## CaMn<sub>5</sub>As<sub>4</sub> in C2/m, #12
HSE06 results
calculated direct gap E<sub>g</sub>^dir: 0.76 eV

## KLaPt<sub>2</sub>O<sub>6</sub> in P312, #149
r²SCAN+rVV10 results
density: 6.36 g/cm^3
cohesive energy (E<sub>coh</sub>): 4.99 eV per atom

## ottemannite (Sn2S3) in Pnma
r2SCAN results
magnetic moment: 0.00 μ_B/atom

## Zr<sub>6</sub>Sb<sub>2</sub>Se in P-62m, #189
r2SCAN results
atomic volume: 21.6 Å³ per atom

## MgCuGe<sub>3</sub>As<sub>5</sub> in P1, #1
r2SCAN results
atomic volume: 23.0 Å³ per atom

## Tl2MgSe2 in P-4m2
r²SCAN+rVV10 results
atomic volume: 28.0 Å³ per atom

## PtCu2 in I4/mmm
r2SCAN results
density of states within about 0.2 eV of the Fermi energy: 0.343 states/eV per atom
mean carrier speed at the Fermi energy: 8.450 10⁵ m/s
intraband plasma frequency ω<sub>p</sub> (isotropic average): 7.242 eV
basal-plane Drude plasma energy ħω_p: 7.472 eV
intraband plasma energy for polarisation parallel to the c axis: 6.760 eV
bulk resistivity × MFP, directional mean: 8.188 10⁻¹⁶ Ω m²

## ReRuSiP in Pmc2<sub>1</sub>, #26
r2SCAN results
density: 10.58 g/cm^3
cohesive energy (E<sub>coh</sub>): 5.92 eV per atom
density of states at the Fermi level: 0.534 per eV per atom

## half-Heusler ZrCoBi
LDA results
formation energy from the elements: -0.48 eV per atom

## CdMg<sub>2</sub>N<sub>2</sub> in P-3m1, #164
r2SCAN results
lowest zone-center optical phonon frequency (negative if imaginary): 102.6 cm^-1

## CoBrCl in P222<sub>1</sub>, #17
r²SCAN+rVV10 results
maximum magnetic moment on an individual atom: 2.43 μ_B
magnetisation μ<sub>0M</sub>: 0.00 T
E(lowest non-FM order) − E(FM): -45 meV per magnetic atom

## LaAl2Ge2 in P-3m1
PBEsol results
room-temperature resistivity: 21.7 μΩ cm

## BaCd<sub>2</sub>Sb<sub>2</sub> in P-3m1, #164
PBE results
remark: doubtful
density of states within about 0.2 eV of the Fermi energy: 0.029 states/eV per atom

## Rb<sub>2</sub>NaCoH<sub>6</sub> in Fm-3m, #225
PBE results
density: 3.11 g/cm^3
energy above the lowest-energy combination of other phases: -76 meV per atom
cohesive energy (E<sub>coh</sub>): 2.31 eV per atom

## testibiopalladite (PdSbTe)
r²SCAN with spin-orbit coupling results
average spin splitting at the Fermi level (r2SCAN): 35 meV

## LuVSe<sub>4</sub> in I4<sub>1</sub>/amd, #141
PET-OMAD-S+D3(BJ) (machine-learned potential) results
lowest zone-center optical phonon frequency (negative if imaginary): -37.30 cm^-1